| Compound | Space group | Functional | per-atom electron population of the occupied Ag(4d) states | Occupied Ag 4d band center relative to the valence band maximum [eV] | per-atom electron population of the occupied Zn(3d) states | Occupied Zn 3d band center relative to the valence band maximum [eV] | per-atom electron population of the occupied Cr(3d) states | Occupied Cr 3d band center relative to the valence band maximum [eV] |
|---|---|---|---|---|---|---|---|---|
| AgZnCrF₆ | P-31c | r2SCAN+U | 10 | -0.65 | 10 | -4.74 | 3.9 | -2.76 |